Within r²SCAN, TiMnCo₂Ir₂In₂ (P-4m2) is found to have a Ti 3d PDOS per atom integrated over occupied states of 2.8, a centroid of the occupied Ti 3d PDOS (EF = 0) of -2.36 eV, a Mn 3d PDOS per atom integrated over occupied states of 5.6, a centroid of the occupied Mn 3d PDOS (EF = 0) of -2.52 eV, a Co 3d PDOS per atom integrated over occupied states of 7.9 and a centroid of the occupied Co 3d PDOS (EF = 0) of -1.79 eV.
A neutral Pd-on-Zn antisite (site 2 of 3) in La2Pd3Zn4Al (P-4m2) (30-atom cell) was studied in r²SCAN, where its density of states within about 0.4 eV of the Fermi energy equals 0.506 states/eV per atom.
Within r2SCAN+rVV10, Rb4OICl (Cmcm) is found to have an E_form of -1.6 eV/atom.
V_{Se} in Ge₄SeS₃ (P-1) was studied in r2SCAN+rVV10 with HSE06 band edges (remark: further charges may be stable), where its photoluminescence linewidth at 300 K for recombination of a valence-band hole with the defect in charge state -1 equals 0.42 eV.
Within r²SCAN, Cs₂Zn₃O₄ (Ibam) is found to have a u_rms(O) along a at 298 K of 0.097 Å, a r.m.s. amplitude of vibration of oxygen parallel to the b axis at 298 K of 0.102 Å and a √⟨u_c²⟩ of O at 298 K of 0.110 Å.
Ba₂GeO₄ (Pnma) was studied in r²SCAN, where its ∂Eg/∂p equals 39.4 meV/GPa, its calculated slope of Eg versus the natural logarithm of volume equals -2.44 eV, its calculated direct-gap volume deformation potential aV equals -2.44 eV and its bulk modulus equals 61.9 GPa.
Mo₃C₂ (C2/m) was studied in PBEsol with the coupling to phonons, where its Sommerfeld coefficient equals 14.24 mJ/(mol K²).
TiCuGe (Pnma) was studied in r²SCAN, where its modulus of rigidity (G) equals 64.6 GPa, its modulus of elasticity equals 169 GPa, its Poisson's ratio equals 0.31, its calculated density equals 7.09 g/cm3, its bulk modulus equals 148 GPa and its elastic anisotropy index Aᵁ equals 0.64.
Within HSE, C₈H₁₂CdN₁₀O₂ (Cc) is found to have a calculated energy gap of 5.7 eV.
CsNbB₂O₆ (Pmn2₁) was studied in r²SCAN (remark: signs depend on the cell's orientation), where its bare electronic contribution to r33 equals -0.46 pm/V, its bare electronic contribution to r13 equals 0.16 pm/V, its bare electronic contribution to r51 equals 0.15 pm/V, its bare electronic contribution to r23 equals 0.02 pm/V and its bare electronic contribution to r42 equals 0.02 pm/V.
Within r²SCAN, Ca2YVO6 (P21/c) is found to have an electron effective mass along the b axis of 1.2 m_0, a conduction-band effective mass at 16° from the a axis of 1.5 m_0 and an effective electron mass at 16° to the ab-plane normal of 1.8 m_0.
Within r²SCAN, Ti₂PdIn (P4/mmm) is found to have a Bader volume averaged over Ti sites of 12.4 Å³, a Bader volume averaged over Pd sites of 22.8 Å³ and a Bader volume averaged over In sites of 21.4 Å³.
Within r²SCAN, Ca2Ge3O8 (C2/m) (at 300 K) is found to have a median phonon mean free path for heat conduction of 43 nm, a κ-weighted median phonon speed of 4.0 km s⁻¹ and a median lifetime of the phonons responsible for heat conduction of 8.8 ps.
Within phonons alone in r2SCAN, at 300 K, K₂Na₅F (P-3m1) is found to have an electron MFP at 300 K from r²SCAN of 27.4 nm.
Tb_{Na} in Na₃Sn₂ClF₆ (R-3c) (Wyckoff 12c, x = 0, y = 0, z = 0.18, in the chemical potential limit that most favors the defect) was studied in r2SCAN with HSE06 band edges (remark: further charges may be stable), where its defect formation energy of the +2 charge state for EF at the valence band edge equals -2.75 eV and its defect formation energy of the 0 charge state for EF at the valence band edge equals 3.77 eV.
Within r2SCAN shifted to the HSE06 gap, PmRhTe (F-43m) is found to have a 589 nm absorption coefficient due to k-conserving transitions of 21 per μm and an ideal solar cell efficiency η (thickness L = 0.5 μm, direct absorption) of 31.0 %.